Calculations on Ti5NbC3 in C2/m with r2SCAN yield a CIE 1976 lightness of 73 and a colour coordinate b* of 0.00. With r²SCAN+rVV10, we obtain for Ba₃Pt in Cmcm, no. 63 a CIE 1976 lightness of 76, a CIELAB a* (+ red, − green) of -2, a colour coordinate b* of 21 and a C*ab of 21. Calculations on ScIrZn2 in I4/mmm with r2SCAN yield a CIE 1976 lightness of 74, a CIELAB a* (+ red, − green) of 1, a colour coordinate b* of -11 and a C*ab of 11. With r2SCAN, we obtain for Mg2Pd8As in P4/mmm a CIE 1976 lightness of 82, a CIELAB a* (+ red, − green) of 1, a colour coordinate b* of 3 and a C*ab of 3. With r2SCAN, we obtain for NiZn₃ in P6₃/mmc, no. 194 a CIE 1976 lightness of 70, a CIELAB a* (+ red, − green) of 19, a colour coordinate b* of -11 and a C*ab of 22. Calculations on Zr₅Mn₄In in P4/mmm, no. 123 with r2SCAN yield a CIE 1976 lightness of 78, a CIELAB a* (+ red, − green) of 1, a colour coordinate b* of 4 and a C*ab of 4. Calculations on AuSi in C2/m, no. 12 with r2SCAN yield a CIE 1976 lightness of 75, a CIELAB a* (+ red, − green) of -1, a colour coordinate b* of -2 and a C*ab of 2. With r2SCAN, we obtain for Sr₂Pd₃Ga₄Si in P4̄m2, no. 115 a CIE 1976 lightness of 85, a CIELAB a* (+ red, − green) of -6, a colour coordinate b* of 9 and a C*ab of 11.